DFT results

Crystal & Symmetry & Theory & Result \\
\hline
YNiGa₃Al intermetallic & Cmcm & r2SCAN & Y-site Vzz 3.74 ×10²¹ V/m²; asymmetry parameter of the electric field gradient at Y 0.17; Ni-site Vzz -2.35 ×10²¹ V/m²; asymmetry parameter of the electric field gradient at Ni 0.09; absolute value of eQV_zz/h at the nickel nucleus 9.21 MHz; highest NQR transition frequency for Ni 4.61 MHz \\
lithium thallium hafnium fluoride (LiTlHfF₆) & P3̄1c & r2SCAN & Hf-site Vzz 4.28 ×10²¹ V/m²; asymmetry parameter of the electric field gradient at Hf 0.00; absolute value of eQV_zz/h at the hafnium nucleus 349 MHz; highest NQR transition frequency for Hf 74.7 MHz; F-site Vzz 2.58 ×10²¹ V/m²; asymmetry parameter of the electric field gradient at F 0.31 \\